Computed values

With PBEsol, we obtain for Sn$_4$Te$_5$Zn (I4/mmm) an average volume per atom of 29 Å^3/atom. Calculations on C$_2$Hf$_4$InMg (P$\bar{6}$m2) with r2SCAN yield a volume-normalized absorption cross section of a small nanosphere in water (400–700 nm) of 18 μm²/μm³ and a volume-normalized absorption cross section of a small nanosphere in water (700–1350 nm) of 5.9 μm²/μm³. Calculations on terbium thiophosphate (I4$_1$/acd) with r2SCAN yield an effective mass of holes in the a–b plane of 2.2 mₑ and a c-axis hole effective mass of 1.1 mₑ. Calculations on the (100) surface of HgLi$_2$Se$_4$Si (I$\bar{4}$2m) (d$_{slab}$ = 5.7 Å) with PBEsol yield a surface ionization potential of 5.2 eV. Calculations on Ag$_2$CdS$_4$Zr (I$\bar{4}$2m) with vdW-DF-C09 yield a lowest zone-centre optic mode frequency (negative when imaginary) of 17.11 1/cm. With PBEsol, we obtain for RhCo4 (R-3m) a calculated E$_g$ of 0.0 eV. With r2SCAN, we obtain for GdNa$_9$S$_{12}$Si$_4$ (C2) a Gd 5d PDOS per atom integrated over occupied states of 1.7, a Gd 4f PDOS per atom integrated over occupied states of 7.1, a mean energy of the filled gadolinium 4f states measured from the valence band edge of -4.74 eV, a Si 3p PDOS per atom integrated over occupied states of 2.3, a S 3p PDOS per atom integrated over occupied states of 4.9 and a mean energy of the filled sulfur 3p states measured from the valence band edge of -1.99 eV. With r2SCAN+rVV10, we obtain for the (101) surface of In2Sn (C2/m) a work function φ of 4.0 eV. With PBEsol+D3, we obtain for B2AsSb (P-4m2) an average volume per atom of 16 Å^3/atom. Calculations on Rb4Re2O9 (P1) (gap: G0W0, wavelength: 470, thickness: 500) with G0W0@r2SCAN yield a calculated E$_g$ (G0W0, target gap for shifting the spectrum) of 5.29 eV. Calculations on Sn4SSe3 (C2/m) (-2.4% uniaxial strain along [001], other dimensions held) with SCAN yield an elastic strain energy of 4.958 meV atom⁻¹ and a tension-positive uniaxial stress of -2.452 GPa. With r2SCAN+rVV10, we obtain for P6/mmm YSi2(11-20) on P3121 BiPO4(0001) (remark: this method failed a lab check: work of separation) a W$_{sep}$ of 1.19 J m-2. With r2SCAN, we obtain for Ba$_2$O$_6$SrU (Fm$\bar{3}$m) an O 2p PDOS per atom integrated over occupied states of 4.9 and a mean energy of the filled oxygen 2p states measured from the valence band edge of -1.72 eV. Calculations on Co4AlS8 (F-43m) with r2SCAN yield an interband part of Im ε(ω) at a photon energy of 3 eV of 7.5 and an interband part of Im ε(ω) at a photon energy of 5 eV of 6.0. Calculations on Mg on Sc's site in calcite-type ScBO3 (R-3c) (in the growth that favours it most) with r2SCAN with HSE06 band edges (remark: further charges may be stable) yield an E$_{form}$ at the VBM (q = 0) of 1.60 eV and an E$_{form}$ at the VBM (q = -1) of 2.91 eV. Calculations on BaFNaS (P4/nmm) (under uniaxial strain of +3.6% in the [001] direction, other dimensions fixed) with PBEsol yield a lowest zone-centre optic mode frequency (negative when imaginary) of 59.83 1/cm, an orientationally averaged electronic relative permittivity ε$_r$,∞ of 3.785, a directionally averaged long-wavelength refractive index of 1.945 and an extraordinary minus ordinary refractive index of -0.078. With r2SCAN, we obtain for SrLaAu2 (P4/mmm) an interband part of Im ε(ω) at a photon energy of 0.5 eV of 36, an interband part of Im ε(ω) at a photon energy of 0.75 eV of 42, an interband part of Im ε(ω) at a photon energy of 1 eV of 27, an interband part of Im ε(ω) at a photon energy of 1.25 eV of 17, an interband part of Im ε(ω) at a photon energy of 1.5 eV of 11 and an interband part of Im ε(ω) at a photon energy of 2 eV of 10. Calculations on Nb2Se3Te (P-6m2) with r2SCAN+rVV10 yield a density of states N(E) averaged over approximately E$_F$ ± 0.4 eV of 0.773 states/eV per atom. With r2SCAN+rVV10, we obtain for orthorhombic tetraindium triselenide (100) on a tetragonal silver aluminum sulfide (110) substrate a W$_{sep}$ of 1.06 J m-2, a minimum interfacial distance of 2.41 angstrom and an interfacial dipole of 0.00 eV. Calculations on GeNi$_6$Se$_2$ (I4mm) with r2SCAN yield a mean Bader basin volume V$_{Bader}$ of Ni of 10.8 Å³, a mean Bader basin volume V$_{Bader}$ of Ge of 12.5 Å³ and a mean Bader basin volume V$_{Bader}$ of Se of 20.1 Å³. With r2SCAN, we obtain for the (001) surface of CoGaTc (I4mm) a surface energy of 2.1 J m-2. Calculations on β-sodium metavanadate with r2SCAN shifted to the HSE06 gap yield a lowest photon energy with direct absorption coefficient α$_{dir}$ ≥ 1 μm⁻¹ of 4.72 eV, a calculated absorption onset relative to the band gap of 0.06 eV, a lowest photon energy with direct absorption coefficient α$_{dir}$ ≥ 10 μm⁻¹ of 4.85 eV, a coefficient of direct absorption for 589 nm light of 0.00 per μm and a maximum theoretical PV efficiency for a 0.5-micrometer-thick absorber (direct absorption only) of 0.0 %. Calculations on KFe4N4 (Cmmm) with r2SCAN yield a net spin moment of 0.0 μB per atom. Calculations on AsF$_4$ (P1) with G0W0+BSE yield an electron–hole binding energy of the lowest direct excitonic state of 3.620 eV, a lowest bright exciton energy of 6.101 eV and a n at 589 nm including e–h interaction of 1.508. With HSE06, we obtain for the (100) surface of ClHMnO (Pnma) (terminated by Cl (out of OHCl), with Mn, OH (out of OHCl), OHCl, Mn, Mn, OHCl and OHCl beneath, from the bulk band edges) a surface ionization potential of 8.0 eV. With HLE17, we obtain for MgP$_2$ (Pna2$_1$) an electron effective mass of 0.61 mₑ. With r2SCAN, we obtain for the (11-20) surface of LaPtSbO6 (P312) (7.9 Å film) a conduction band minimum below the vacuum level of 5.1 eV. With G0W0@r2SCAN, we obtain for C$_2$SY$_3$ (P6$_3$/mmc) (start: r²SCAN) a G0W0 quasiparticle lifetime of electrons 2 eV above the Fermi level of 5.2 fs, an inelastic mean free path (IMFP) of 2 eV electrons from G₀W₀ of 3.2 nm, a τ$_h$ at 2 eV (G₀W₀) of 0.8 fs, a hole IMFP at 2 eV (G0W0) of 0.1 nm and an inelastic mean free path (IMFP) of 5 eV electrons from G₀W₀ of 1.1 nm. Calculations on Y2CoRhGa (Imm2) with r2SCAN yield a mean Bader charge on yttrium atoms of 1.57 e, a mean Bader charge on cobalt atoms of -0.93 e, a mean Bader charge on rhodium atoms of -1.61 e and a mean Bader charge on gallium atoms of -0.59 e. With r2SCAN, we obtain for AuCu$_6$Si$_2$ (C2/m) a Cu 3d PDOS per atom integrated over occupied states of 9.7, a band center ε_3d − E$_F$ of occupied Cu states of -3.39 eV, an Au 5d PDOS per atom integrated over occupied states of 9.7, a band center ε_5d − E$_F$ of occupied Au states of -5.17 eV, a Si 3p PDOS per atom integrated over occupied states of 3.5 and a band center ε_3p − E$_F$ of occupied Si states of -4.27 eV. Calculations on InNi$_4$Sn$_3$Y$_2$ (P$\bar{4}$m2) with r2SCAN yield a density of states at the Fermi energy of 0.60 per eV per atom. With r2SCAN, we obtain for AuMn$_4$N$_2$Zn (Amm2) a Mn 3d PDOS per atom integrated over occupied states of 5.5, a band center ε_3d − E$_F$ of occupied Mn states of -3.22 eV, an Au 5d PDOS per atom integrated over occupied states of 9.7, a band center ε_5d − E$_F$ of occupied Au states of -4.90 eV, a Zn 3d PDOS per atom integrated over occupied states of 10 and a band center ε_3d − E$_F$ of occupied Zn states of -7.43 eV.